Simulation summary

[r2SCAN + SOC] Ga8SbAs7 (F-43m), holes (remark: The undoped crystal's own electrons and holes change the coefficient by 10 μV/K or more up to 10¹⁸ per cm³ at 600 K and up to 10¹⁹ at 900 K, and the second set's often at heavier doping and lower temperature too. Those values, of which some even have their sign reversed, hang on the gap, and on giving electrons and holes the same relaxation time. r2SCAN usually makes a gap too narrow. HSE06 gives these bands a gap of 0.83 eV): Seebeck coefficient S at T = 900 K and doping concentration 1e+18 cm⁻³ = -10 uV/K, Seebeck coefficient S at T = 900 K and doping concentration 1e+19 cm⁻³ = 372 uV/K, Seebeck coefficient S at T = 900 K and doping concentration 1e+20 cm⁻³ = 221 uV/K, Seebeck coefficient S at T = 900 K and doping concentration 1e+21 cm⁻³ = 92 uV/K